Calculated properties

DFT (PBEsol) predicts that Cu₃Ga (space group Fm-3m, No. 225) has a unit cell volume of 195.1 Å³ and a number of formula units Z of 4.

DFT (r2SCAN) gives ScZrAg₄ (space group P4/mmm, No. 123) a unit cell volume (6 atoms) of 112.1 Å³.

mBEEF gives Mg₂Hg₂SeS₃ (space group Pm, No. 6) a unit cell volume of 201.2 Å³ and a number of formula units Z of 1.

PBEsol+D3(BJ) gives SrCdS₂O₈ (space group R-3, No. 148) a unit cell volume (hexagonal axes) of 435.4 Å³ and a number of formula units Z of 3.

PET-OMat-S (machine-learned potential) gives ZnGeN2 (space group R-3m) a unit cell volume (hexagonal axes) of 118.2 Å³ and a number of atoms in the cell of 12.

DFT (PBEsol) gives CuScS₂ (space group I-42d, No. 122) a unit cell volume of 324.8 Å³ and a number of atoms in the cell of 16.

DFT (r2SCAN) gives Hf₃Pt₂CuInGe₂ (space group P3m1, No. 156) a unit cell volume (9 atoms) of 174.2 Å³.

DFT (r2SCAN) gives Pd2ZnAl (space group P4/mmm) a unit cell volume of 56.24 Å³ and a number of formula units Z of 1.

PBE+D3(BJ) predicts that SnSSe (space group C2/m, No. 12) has a unit cell volume (12 atoms) of 289.0 Å³.

r2SCAN+D4 gives hexagonal GaTe (space group P63/mmc) a unit cell volume of 245.3 Å³ and a number of atoms in the cell of 8.

DFT (r2SCAN) predicts that AgGaBr2I2 (space group P1) has a unit cell volume of 226.5 Å³, a number of formula units Z of 1 and a volume per atom of 37.75 Å³.

DFT (r2SCAN) predicts that Cu₂₄Ge₇Sb (space group Imm2, No. 44) has a unit cell volume (Z = 2) of 809.0 Å³.

DFT (r2SCAN) gives TiCoPdSn (space group I-4m2, No. 119) a unit cell volume (8 atoms) of 123.3 Å³.

r2SCAN+rVV10 gives Ag₂Hg₄Ni₃F₃₀ (space group P-3, No. 147) a unit cell volume of 490.6 Å³ and a number of atoms in the cell of 39.

hybrid DFT (HSE06) predicts that SrNb₂N₄ (space group P2₁/m, No. 11) has a unit cell volume (14 atoms) of 199.1 Å³.

DFT (LDA) gives Co2FeSi (space group Fm-3m) a unit cell volume of 165.2 Å³ and a number of atoms in the cell of 16.